Simulation summary

| Compound | Space group | System | Method | Remark | Result |
|---|---|---|---|---|---|
| BiPtSbO6 | P-31c, #163 | T/K = 600 | r2SCAN | - | third-order force as a percentage of the second-order force for classical thermal displacements 19; percentage share of four-phonon interactions in the scattering of heat-conducting phonons 13; 100 × κ_C/(κ_P + κ_C) 12 |
| Ca2ZrTiSi2O10 | P-1, #2 | hole transport | HSE06 with spin–orbit coupling | - | S (900 K, doping 1e+18 cm⁻³) 836 μV K⁻¹; S (900 K, doping 1e+19 cm⁻³) 638 μV K⁻¹; S (900 K, doping 1e+20 cm⁻³) 440 μV K⁻¹; S (900 K, doping 1e+21 cm⁻³) 246 μV K⁻¹ |
| hcp Ru | P63/mmc | -1.5% uniaxial strain along [0001] | EAM (force field) | without LO-TO splitting | maximum zone-center phonon frequency (no LO-TO splitting) 299 cm-1 |
| Ba6Sb2PS | P21/c, #14 | - | r2SCAN+rVV10 | - | volume per atom 41.2 Å³ per atom |
| Cu2MgSiTeSe3 | Cm, #8 | P-for-Si substitution (PSi), growth conditions giving the lowest defect formation energy | r2SCAN with HSE06 band edges | - | formation energy (E_F = E_g/2) 1.92 eV |
| BaSn2O3 | Pca21 | - | r2SCAN+rVV10 | - | conduction-band effective mass 0.77 mₑ |
| Ba4As2Te | I41/amd, #141 | - | HSE06 | - | calculated E_gap 1.26 eV |
| LiV3O8 | P21/m | - | r2SCAN | - | conduction-band effective mass 2.60 mₑ |